First-principles data

When GaAl2P2As (P3m1) (+2% uniaxial strain along [11-20]) is calculated with DFT (PBEsol), the volume is 21.4 Å³ per atom.